crystal & symmetry & functional & unit cell volume (50 atoms) [Å³] & volume per atom [Å³] \\
\hline
CdP$_{8}$Te & P2 & r2SCAN & 1236 & 24.71 \\